Simulation summary

r2SCAN+U+rVV10 gives NiC4O4·6H2O (P21/c) a magnetisation μ0M of 0.10 T.
HSE predicts that Ti5Ir (No. 65) has a wavenumber of the lowest-lying optical phonon at the Brillouin zone centre (negative if imaginary) of -277.6 cm^-1.